SrZnO2 (space group Pnma), electrons | r2SCAN + spin-orbit coupling | highest power factor over relaxation time (300 K) 2.4 ×10¹⁰ W/(m K² s) | highest power factor over relaxation time (600 K) 6.7 ×10¹⁰ W/(m K² s) | highest power factor over relaxation time (900 K) 12 ×10¹⁰ W/(m K² s)
Al2BiAs (space group I-42d), electrons | r2SCAN + spin-orbit coupling (remark: The undoped crystal's own electrons and holes change the coefficient by 10 μV/K or more up to 10¹⁸ per cm³ at 900 K, and the second set's often at heavier doping and lower temperature too. Those values hang on the gap, and on giving electrons and holes the same relaxation time. r2SCAN usually makes a gap too narrow. HSE06 gives these bands a gap of 1.08 eV) | highest power factor over relaxation time (with a coefficient of at least 100 microvolt per K, 300 K) 9.1 ×10¹⁰ W/(m K² s) | highest power factor over relaxation time (with a coefficient of at least 100 microvolt per K, 600 K) 31 ×10¹⁰ W/(m K² s)
ordered Hg0.5Zn0.5Te (space group Pmn2_1, #31), mobile holes (h⁺) | r2SCAN + spin-orbit coupling (remark: The undoped crystal's own electrons and holes change the coefficient by 10 μV/K or more up to 10¹⁸ per cm³ at 600 K and up to 10¹⁹ at 900 K, and the second set's often at heavier doping and lower temperature too. Those values, of which some even have their sign reversed, hang on the gap, and on giving electrons and holes the same relaxation time. r2SCAN usually makes a gap too narrow. HSE06 gives these bands a gap of 0.72 eV) | highest power factor over relaxation time (with a coefficient of at least 100 microvolt per K, 300 K) 2.6 ×10¹⁰ W/(m K² s) | highest power factor over relaxation time (with a coefficient of at least 100 microvolt per K, 600 K) 11 ×10¹⁰ W/(m K² s)
CsSr2Nb3O10 (space group P4/mmm), electrons | r2SCAN + spin-orbit coupling | highest power factor over relaxation time (300 K) 3.8 ×10¹⁰ W/(m K² s) | highest power factor over relaxation time (600 K) 7.4 ×10¹⁰ W/(m K² s) | highest power factor over relaxation time (900 K) 11 ×10¹⁰ W/(m K² s)
Li4SrN2 (space group I4_1/amd, #141), negative charge carriers (e⁻) | r2SCAN + spin-orbit coupling | highest power factor over relaxation time (with a coefficient of at least 100 microvolt per K, 300 K) 2.3 ×10¹⁰ W/(m K² s) | highest power factor over relaxation time (with a coefficient of at least 100 microvolt per K, 600 K) 6.4 ×10¹⁰ W/(m K² s) | highest power factor over relaxation time (with a coefficient of at least 100 microvolt per K, 900 K) 20 ×10¹⁰ W/(m K² s)
Ba3PdAl10O20 (space group C2/m, #12), mobile holes (h⁺) | r2SCAN + spin-orbit coupling | highest power factor over relaxation time (300 K) 7.0 ×10¹⁰ W/(m K² s) | highest power factor over relaxation time (600 K) 9.6 ×10¹⁰ W/(m K² s) | highest power factor over relaxation time (900 K) 10 ×10¹⁰ W/(m K² s)
Pb3O4 (space group Pbam), holes | HSE06 + spin-orbit coupling | highest power factor over relaxation time (300 K) 3.0 ×10¹⁰ W/(m K² s) | highest power factor over relaxation time (600 K) 9.7 ×10¹⁰ W/(m K² s) | highest power factor over relaxation time (900 K) 19 ×10¹⁰ W/(m K² s)
SrAg2F8 (space group I422), holes | HSE06 + spin-orbit coupling | highest power factor over relaxation time (300 K) 8.3 ×10¹⁰ W/(m K² s) | highest power factor over relaxation time (600 K) 19 ×10¹⁰ W/(m K² s) | highest power factor over relaxation time (900 K) 22 ×10¹⁰ W/(m K² s)
Ag3AsS4 (space group P-43n, #218), mobile holes (h⁺) | HSE06 + spin-orbit coupling | highest power factor over relaxation time (300 K) 26 ×10¹⁰ W/(m K² s) | highest power factor over relaxation time (600 K) 50 ×10¹⁰ W/(m K² s) | highest power factor over relaxation time (900 K) 61 ×10¹⁰ W/(m K² s)
CaSiTeO6 (space group P312, #149), negative charge carriers (e⁻) | HSE06 + spin-orbit coupling | highest power factor over relaxation time (300 K) 3.1 ×10¹⁰ W/(m K² s) | highest power factor over relaxation time (600 K) 8.4 ×10¹⁰ W/(m K² s) | highest power factor over relaxation time (900 K) 14 ×10¹⁰ W/(m K² s)
chalcopyrite In0.5Al0.5As (space group I-42d, #122), negative charge carriers (e⁻) | r2SCAN + spin-orbit coupling | highest power factor over relaxation time (300 K) 4.4 ×10¹⁰ W/(m K² s) | highest power factor over relaxation time (600 K) 26 ×10¹⁰ W/(m K² s) | highest power factor over relaxation time (900 K) 63 ×10¹⁰ W/(m K² s)
Ba2MgB2S6 (space group C2/m, #12), mobile holes (h⁺) | HSE06 + spin-orbit coupling | highest power factor over relaxation time (300 K) 12 ×10¹⁰ W/(m K² s) | highest power factor over relaxation time (600 K) 28 ×10¹⁰ W/(m K² s) | highest power factor over relaxation time (900 K) 42 ×10¹⁰ W/(m K² s)
CaSn2O3 (space group Pnma), holes | HSE06 + spin-orbit coupling | highest power factor over relaxation time (300 K) 13 ×10¹⁰ W/(m K² s) | highest power factor over relaxation time (600 K) 27 ×10¹⁰ W/(m K² s) | highest power factor over relaxation time (900 K) 39 ×10¹⁰ W/(m K² s)
C6H4CdN4S2 (space group P2_1/m, #11), mobile holes (h⁺) | HSE06 + spin-orbit coupling | highest power factor over relaxation time (300 K) 13 ×10¹⁰ W/(m K² s) | highest power factor over relaxation time (600 K) 19 ×10¹⁰ W/(m K² s) | highest power factor over relaxation time (900 K) 20 ×10¹⁰ W/(m K² s)
RhSi (space group P21/c), holes | HSE06 + spin-orbit coupling | highest power factor over relaxation time (300 K) 2.5 ×10¹⁰ W/(m K² s) | highest power factor over relaxation time (600 K) 8.1 ×10¹⁰ W/(m K² s) | highest power factor over relaxation time (900 K) 17 ×10¹⁰ W/(m K² s)
AgZn2AlS4 (space group I-42m, #121), mobile holes (h⁺) | HSE06 + spin-orbit coupling | highest power factor over relaxation time (300 K) 27 ×10¹⁰ W/(m K² s) | highest power factor over relaxation time (600 K) 46 ×10¹⁰ W/(m K² s) | highest power factor over relaxation time (900 K) 55 ×10¹⁰ W/(m K² s)
In2HfS3 (space group P21/m), electrons | r2SCAN + spin-orbit coupling (remark: The undoped crystal's own electrons and holes change the coefficient by 10 μV/K or more up to 10¹⁹ per cm³ at 300 K, up to 10²⁰ at 600 K and up to 10²⁰ at 900 K, and the second set's often at heavier doping and lower temperature too. Those values hang on the gap, and on giving electrons and holes the same relaxation time. r2SCAN usually makes a gap too narrow. HSE06 gives these bands a gap of 0.11 eV) | highest power factor over relaxation time (300 K) 9.2 ×10¹⁰ W/(m K² s) | highest power factor over relaxation time (600 K) 28 ×10¹⁰ W/(m K² s) | highest power factor over relaxation time (900 K) 45 ×10¹⁰ W/(m K² s)
C14H26N2O12Zn (space group P-1, #2), negative charge carriers (e⁻) | r2SCAN + spin-orbit coupling (remark: The electrons are so heavy that they may hop rather than move in bands, which the calculation assumes) | highest power factor over relaxation time (300 K) 6.7 ×10¹⁰ W/(m K² s) | highest power factor over relaxation time (600 K) 7.6 ×10¹⁰ W/(m K² s) | highest power factor over relaxation time (900 K) 6.8 ×10¹⁰ W/(m K² s)
SrCaZnP2 (space group Cmc2_1, #36), negative charge carriers (e⁻) | r2SCAN + spin-orbit coupling (remark: The undoped crystal's own electrons and holes change the coefficient by 10 μV/K or more up to 10¹⁸ per cm³ at 600 K and up to 10¹⁹ at 900 K, and the second set's often at heavier doping and lower temperature too. Those values hang on the gap, and on giving electrons and holes the same relaxation time. r2SCAN usually makes a gap too narrow. HSE06 gives these bands a gap of 0.99 eV) | highest power factor over relaxation time (300 K) 7.3 ×10¹⁰ W/(m K² s) | highest power factor over relaxation time (600 K) 14 ×10¹⁰ W/(m K² s) | highest power factor over relaxation time (900 K) 20 ×10¹⁰ W/(m K² s)
BiScO4 (space group P2/c, #13), negative charge carriers (e⁻) | r2SCAN + spin-orbit coupling | highest power factor over relaxation time (with a coefficient of at least 100 microvolt per K, 300 K) 2.9 ×10¹⁰ W/(m K² s) | highest power factor over relaxation time (with a coefficient of at least 100 microvolt per K, 600 K) 16 ×10¹⁰ W/(m K² s)
antiperovskite Sc3TlC, negative charge carriers (e⁻) | HSE06 + spin-orbit coupling | highest power factor over relaxation time (300 K) 5.2 ×10¹⁰ W/(m K² s) | highest power factor over relaxation time (600 K) 19 ×10¹⁰ W/(m K² s) | highest power factor over relaxation time (900 K) 34 ×10¹⁰ W/(m K² s)
CdBeTe2 (space group Pmn2_1, #31), negative charge carriers (e⁻) | r2SCAN + spin-orbit coupling | highest power factor over relaxation time (300 K) 11 ×10¹⁰ W/(m K² s) | highest power factor over relaxation time (600 K) 37 ×10¹⁰ W/(m K² s) | highest power factor over relaxation time (900 K) 70 ×10¹⁰ W/(m K² s)
Y2O2(CN2) (space group P-3m1), holes | r2SCAN + spin-orbit coupling | highest power factor over relaxation time (300 K) 21 ×10¹⁰ W/(m K² s) | highest power factor over relaxation time (600 K) 41 ×10¹⁰ W/(m K² s) | highest power factor over relaxation time (900 K) 53 ×10¹⁰ W/(m K² s)
Ca6GaN5 (space group P6_3/mcm, #193), negative charge carriers (e⁻) | HSE06 + spin-orbit coupling | highest power factor over relaxation time (300 K) 2.5 ×10¹⁰ W/(m K² s) | highest power factor over relaxation time (600 K) 7.0 ×10¹⁰ W/(m K² s) | highest power factor over relaxation time (900 K) 13 ×10¹⁰ W/(m K² s)